{"compound": "K3Tl2NpS6", "space_group": "C2/m", "method": "r2SCAN+rVV10", "electric field gradient (EFG) Vzz at thallium nuclei [×10²¹ V/m²]": 2.17, "EFG asymmetry parameter η at the Tl site": 0.73}
{"compound": "R-3m KTbS2 (0001) with a P63/mmc Ti2AlN (0001) overlayer", "method": "r2SCAN+rVV10", "minimum distance across the interface d_min [Å]": 3.74, "dipole-induced potential shift at the interface [eV]": 2.79}
{"compound": "Zn7Ga12Al", "space_group": "R-3", "method": "r2SCAN", "calculated bandgap [eV]": 0.00}
{"compound": "Sc3ZrTi", "space_group": "Amm2", "method": "r2SCAN", "G-modulus [GPa]": 37.7, "Young's modulus (Y) [GPa]": 95.2, "Poisson's ratio ν": 0.26, "density [g cm⁻³]": 3.97, "bulk modulus B [GPa]": 66.8, "elastic anisotropy (universal index)": 0.36}